First-principles data

When the ThNi$_{2}$(10$\bar{1}$1)/magnesium fluoride (100) interface is calculated with r²SCAN+rVV10 (remark: this method failed a lab check: work of separation), the work of separation per unit area is 0.63 J m-2.
We ran r²SCAN+rVV10 on the InGaAs$_{2}$(112) [zincblende (110)]/copper indium diselenide (110) interface, fit 2 and found that its work of separation per unit interface area is 1.25 J m-2, its minimum distance across the interface is 2.34 Å and its interface dipole is -0.18 eV.
We ran r²SCAN+rVV10 on yttrium oxyfluoride (0001) with a vanadium(110) overlayer (remark: this method failed a lab check: a work of adhesion's change between two substrates) and found that its interface separation energy is 0.70 J m-2, its work of adhesion (lesser of the work of separation and twice the metal surface energy) is 0.70 J m-2 and its wetting angle θ is 139 °.
We ran r²SCAN+rVV10 on the aluminum(111)/dicalcium silicide (001) interface (remark: this method failed a lab check: work of separation) and found that its work of separation per unit area is 1.28 J m-2.
When P6/mmm ZrB2(11-20) on Cmcm ZrGe2(010) is calculated with r²SCAN+rVV10, the work of separation per unit area is 3.34 J m-2, the minimum interfacial distance is 2.15 Å and the work function difference (ZrB$_{2}$ minus ZrGe$_{2}$) is -1.29 eV.
We ran r²SCAN+rVV10 on rutile-type silica(100) with a rhodium(111) overlayer (remark: this method failed a lab check: a work of adhesion's change between two substrates) and found that its interface separation energy is 0.45 J m-2, its work of adhesion (lesser of the work of separation and twice the metal surface energy) is 0.45 J m-2 and its wetting angle θ is 146 °.
When the PdCoO$_{2}$(01$\bar{1}$2)/CuAl(11$\bar{2}$) interface is calculated with r²SCAN+rVV10, the work of separation per unit area is 2.48 J m-2, the minimum interfacial distance is 1.82 Å and the work function difference (PdCoO$_{2}$ minus CuAl) is 0.61 eV.
When yttrium oxyfluoride (0001) with a scandium trialuminide (111) overlayer is calculated with r²SCAN+rVV10 (remark: this method failed a lab check: a work of adhesion's change between two substrates), the interface separation energy is 0.47 J m-2, the work of adhesion (lesser of the work of separation and twice the metal surface energy) is 0.47 J m-2 and the wetting angle θ is 133 °.
When C2/m ZnV2O6(10-1) on P63/mmc Al5C3N(0001) is calculated with r²SCAN+rVV10, the work of separation per unit area is 1.07 J m-2, the minimum interfacial distance is 1.88 Å and the interface dipole is 1.04 eV.
When Pmn21 Cu2CdSiS4(010) on Fm-3m NaI(110), fit 3 is calculated with r²SCAN+rVV10, the work of separation per unit area is 0.425 J m-2, the minimum interfacial distance is 2.74 Å and the interface dipole is 0.585 eV.
We ran r²SCAN+rVV10 on yttrium disilicate (110) with a ruthenium(0001) overlayer (remark: this method failed a lab check: a work of adhesion's change between two substrates) and found that its interface separation energy is 1.22 J m-2, its work of adhesion (lesser of the work of separation and twice the metal surface energy) is 1.22 J m-2 and its wetting angle θ is 129 °.
When the ruthenium(0001)/gallium telluride (20$\bar{1}$) interface is calculated with r²SCAN+rVV10 (remark: this method failed a lab check: work of separation), the work of separation per unit area is 1.14 J m-2.